Calculated properties

tetragonal Zr₃GeO₈ (#121) by PET-OMAD-S (machine-learned potential) -> conventional cell volume 260.4 Å³, number of formula units Z 2, volume per atom 10.85 Å³
Sr2AuGa (Amm2) by r2SCAN+SOC -> unit cell volume (8 atoms) 243.1 Å³
Ce2YLuO6 (Pm) by MACE-MPA-0 (machine-learned potential) -> unit cell volume 144.1 Å³, number of formula units Z 1
triclinic Fr₂Ga₂SeS₃ (#1) by r2SCAN+rVV10 -> unit cell volume (8 atoms) 256.9 Å³